DFT (r2SCAN) predicts that CeHo5N6 (C2/m) has a unit-cell volume of 348.2 Å³, a number of atoms in the cell of 24 and a volume per atom of 14.51 Å³.
DFT (r2SCAN) predicts that CuSr5F12 (No. 12) has a unit-cell volume of 563.8 Å³ and a number of atoms in the cell of 36.